DFT results

Na4BeC12H4(BH4) (P3m1) was studied in r²SCAN+rVV10, where its formation energy equals -0.12 eV per atom.
Within TM, In4Se3S2 (C2/m) (remark: doubtful: it includes the strain energy of another functional's geometry) is found to have a formation energy of -0.54 eV per atom.
Na2Mg(CO3)2 (R-3) was studied in HSE06, where its formation energy equals -1.95 eV per atom.
CuSiSbS (R3m) was studied in LDA, where its formation energy equals -0.21 eV per atom.
Within rev-vdW-DF2, ordered Rb0.8K0.2F (I4/m) (remark: doubtful: it includes the strain energy of another functional's geometry) is found to have a formation energy of -2.78 eV per atom.
Within r²SCAN, ScAu2Al2 (I4/mmm) is found to have a formation energy of -0.62 eV per atom.
Within r²SCAN+rVV10, AuGaSe2 (I-42m) is found to have a formation energy of -0.37 eV per atom.
Zr3Co8In (P3m1) was studied in r²SCAN, where its formation energy equals -0.19 eV per atom.
Within PET-MAD-S 1.6 (machine-learned potential), Ga2Au2Sn (P3m1) is found to have a formation energy of 0.00 eV per atom.
Within GGA-PBEsol, Hg3Zn4Te7 (R3m) (ordered R3m structure with 14% unlike-atom pairs) is found to have a formation energy of -0.27 eV per atom.
CoTi2S4 (C2/m) was studied in MACE-MPA-0 (machine-learned potential), where its formation energy equals -1.15 eV per atom.
Within GGA-PBEsol, Mn3Fe3Ge2 (Pmmn) (superlattice period 2 + 2) (remark: doubtful) is found to have a formation energy of -0.14 eV per atom.
FrCsPtH2 (P4/mmm) (superlattice period 2 + 2) was studied in PET-MAD-S 1.6+D3(BJ) (machine-learned potential), where its formation energy equals -0.36 eV per atom.
Within r²SCAN, Rb2UOs3O12 (C2) is found to have a formation energy of -1.82 eV per atom.
Within r²SCAN+D4, beta-cadmium tellurite is found to have a formation energy of -1.28 eV per atom. Measurements on CdTeO3 (phase not stated) find a formation enthalpy of -645.6 kJ/mol (crystalline).
Within r²SCAN+rVV10, CoTi2Te5 (P-3m1) is found to have a formation energy of -0.61 eV per atom.